Computed values

At the r2SCAN+rVV10 level, In2Te5 [I4/m] (at 600 K) shows a lattice thermal conductivity of 1.2 W/(m K), an isotopically pure lattice thermal conductivity of 1.2 W/(m K), a lattice thermal conductivity in 100 nm grains of 0.87 W/(m K), a lattice thermal diffusivity of 0.99 mm²/s, an isochoric heat capacity of 1.19 MJ/(m³ K) and a heat capacity weighted anharmonic linewidth percent of frequency of 4.3.